Computed values

| Crystal | Symmetry | Theory | Result |
|---|---|---|---|
| Al$_2$SiSe | I$\bar{4}$2d | DFT (r2SCAN) | shear modulus 36 GPa; E-modulus 91 GPa |
| CaZrSb | P4/nmm | OFR2 | calculated band gap 0.00 eV |